Compound & Theory & Remark & Dielectric constant (electronic part) & Relative permittivity ε$_{r}$ (static) \\
\hline
amorphous 37.4Al$_{2}$O$_{3}$–37.4TiO$_{2}$–18.7ZrO$_{2}$–6.5Bi$_{2}$O$_{3}$ (mol%) & r²SCAN+rVV10 & a learned potential made the glass & 4.01 & 16.7 \\
amorphous 88Ta$_{2}$O$_{5}$–12Sc$_{2}$O$_{3}$ (mol%) & r²SCAN+rVV10 & a learned potential made the glass & 4.28 & 18.9 \\
amorphous La82Zr18 oxide & r²SCAN+rVV10 & a learned potential made the glass & 4.40 & 29.8 \\